CuMnVO4 in Cmcm by Meep, on r2SCAN+U with the gap of HSE06 => WGP ER (λ = 193 nm) 25.5 dB, transmission of the wire grid at 193 nm 32 %
Cu2TiO4 in I41/a by Meep, on r2SCAN+U with the gap of HSE06 => WGP ER (λ = 193 nm) 32.0 dB, transmission of the wire grid at 193 nm 26 %